vdW-DF3-opt1 run on NbInF3 (Pm-3m, cubic) finished: volume of the conventional unit cell = 77.60 Å³, number of formula units Z = 1, volume per atom = 15.52 Å³
r2SCAN+rVV10 run on Zr2Pb2AsS2 (P-3m1, trigonal) finished: volume of the conventional unit cell (Z = 1) = 175.1 Å³
r²SCAN run on YScO3 (R-3, rhombohedral) finished: volume of the conventional unit cell (hexagonal axes) = 391.2 Å³, number of formula units Z = 6
GGA-PBE run on B2 NiAl (Pm-3m) finished: volume of the conventional unit cell (2 atoms) = 24.21 Å³